Calculated properties

Within r²SCAN+rVV10, BiAuO(SO4) (No. 14) is found to have a magnetic moment per formula unit of 0.00 μB.
Within hybrid DFT (HSE06), potassium tantalum niobium oxide (K2TaNbO6) (No. 160) is found to have a net magnetic moment of 0.00 μB per formula unit.
Within optB88-vdW, intermetallic FePt2Ni (No. 47) is found to have a total magnetic moment per formula unit of 4.07 μ_B.
TiWNi14 (P4/mmm) was studied in DFT (r2SCAN), where its magnetic moment equals 4.73 μB per formula unit.
RbZnSb (P63/mmc) was studied in r²SCAN+rVV10, where its total spin moment equals 0.00 μB/formula unit.
Within DFT (PBEsol), Co3Pd4Ni (Pmm2) (remark: another spin order may be lower) is found to have a total magnetic moment of 7.94 μB/formula unit.
Within DFT (PBE), magnesium manganese chloride (MgMnCl6) (No. 148) is found to have a magnetic moment of 0.00 μB per formula unit.
Within MS0, CrOF2 (P4/mmm) (remark: not the ground state) is found to have a total spin moment per formula unit of 2.0 μB.